| formula | space group | system | functional | remark | result |
|---|---|---|---|---|---|
| Mg2CdZn2Te5 | P1 | - | GGA-PBEsol | - | computed largest gap near EF 1.161 eV; computed HOMO-LUMO energy gap ΔEHL 1.161 eV |
| Rh2ZnSn4 | R-3m | - | r²SCAN | - | EFG tensor eigenvalue Vzz for Rh -0.86 ×10²¹ V/m²; ηQ(Rh) 0.00; EFG tensor eigenvalue Vzz for Zn -9.16 ×10²¹ V/m²; ηQ(Zn) 0.00; magnitude of CQ(Zn) 27.0 MHz; highest-frequency Zn NQR line 8.10 MHz |
| rhombohedral Co3VSc2 | No. 166 | - | r²SCAN | - | EFG tensor eigenvalue Vzz for Sc 1.91 ×10²¹ V/m²; ηQ(Sc) 0.00; magnitude of CQ(Sc) 10.2 MHz; highest-frequency Sc NQR line 2.18 MHz; EFG tensor eigenvalue Vzz for V -1.57 ×10²¹ V/m²; ηQ(V) 0.00 |
| RbBeInF6 | P21/m | - | r²SCAN | - | density-of-states mass of conduction electrons 0.73 m₀; effective density of states for electrons at room temperature 1.6e+19 cm⁻³; energy difference between the first and second conduction bands 2.05 eV; hole eff. mass 14 m₀; hole density-of-states effective mass 13 m₀; effective density of states for holes at room temperature 1.2e+21 cm⁻³ |
| trigonal WSeS | No. 164 | - | r2SCAN+rVV10 and r2SCAN | - | wavenumber of the most intense infrared band 204 cm-1; IR intensity of the most intense mode 11.0 km/mol; sum of infrared (IR) band intensities 19.5 km/mol; highest polar longitudinal optical phonon frequency 420 cm-1 |
| tetragonal Li3SbS4 | No. 121 | - | r2SCAN+D3(BJ)-ATM | - | static relative permittivity 6.5 |
| zinc-blende SiGe | F-43m | vacancy of Si next to interstitial F, an ordered alloy | HSE06 | v_Si–F_i(-2) can rearrange into a lower defect; F_i can rearrange into a lower defect | binding energy Eb ((v_{Si}–F_{i})′′ from v_{Si}′ + F_{i}′, positive if bound) 0.80 eV |
| orthorhombic CrBa2Se4 | No. 62 | - | r2SCAN+rVV10 | - | 5p orbital population per Ba atom (occupied states) 6.0; occupied Ba 5p band center relative to the valence band maximum -13.24 eV; 3d orbital population per Cr atom (occupied states) 4.9; occupied Cr 3d band center relative to the valence band maximum -2.65 eV; 4p orbital population per Se atom (occupied states) 4.9; occupied Se 4p band center relative to the valence band maximum -2.55 eV |
| triclinic V3S5 | No. 2 | - | r²SCAN | - | 3d orbital population per V atom (occupied states) 3.7; DOS-weighted average of E − EF over occupied V 3d states -2.50 eV; 3p orbital population per S atom (occupied states) 4.6; DOS-weighted average of E − EF over occupied S 3p states -3.58 eV |
| interface between Fe(110) and Sn-terminated Zr2SnC(0001) (211 MAX type) | - | - | r2SCAN+rVV10 | - | separation work 3.26 J m-2; work of adhesion (lesser of the work of separation and twice the metal surface energy) 3.26 J m-2; contact angle (CA) 81.6 deg; interfacial spacing d 2.27 Å |
| tetragonal PdCo2Nb8Sb4 | No. 121 | - | r²SCAN | - | N_4d(EF) of Nb in states/(eV·Nb atom) 0.92; N_3d(EF) of Co in states/(eV·Co atom) 1.13; N_4d(EF) of Pd in states/(eV·Pd atom) 0.17; N_5s(EF) of Sb in states/(eV·Sb atom) 0.008; N_5p(EF) of Sb in states/(eV·Sb atom) 0.11 |
| rhombohedral AuPt3 | No. 166 | - | r²SCAN | - | square root of the Fermi-surface average of v_F² 4.75 10⁵ m/s; plasma frequency for light polarized along a 7.38 eV; unscreened plasma frequency along b 7.38 eV; ωp,c 5.49 eV |
| Im-3m Na(110) on I41md NbP(101), fit 2 | - | - | r2SCAN+rVV10 | - | minimum interfacial distance 2.70 Å; ΔΦ (Na relative to NbP) -2.61 eV |
| AuS | C2/m | - | r2SCAN+rVV10 | - | monolayer electron affinity χ 4.78 eV; layer thickness d (between outermost atomic centres) 2.43 Å; interlayer distance in the bulk crystal 3.97 Å; shortest interlayer contact 3.46 Å |
| cubic GaP | - | magnesium-on-gallium substitution (Mg_{Ga}) | HSE06 | shallow levels aren't counted | most favorable charge state for all EF from VBM to CBM -1 e |
| La2YMg5 | I4/mmm | - | r²SCAN | - | small-sphere absorption in water over the 400–700 nm range 20 μm²/μm³; small-sphere absorption in water over the 700–1350 nm range 5.3 μm²/μm³ |